HSE06+D3 run on K4H3Cl [Pm-3m, no. 221] finished: magnetic moment = 0.00 μB per atom